Simulation summary

Ba-Pt-Zn compound BaPtZn$_2$ (space group R$\bar{3}$m) | hybrid DFT (HSE06) | lowest optical phonon at the zone centre (negative if imaginary): 31.65 cm⁻¹
Sc-Pd-In-Ga compound ScPd$_4$InGa$_2$ (space group P4/mmm) | DFT (PBEsol) | lowest optical phonon at the zone centre (negative if imaginary): 55.34 cm⁻¹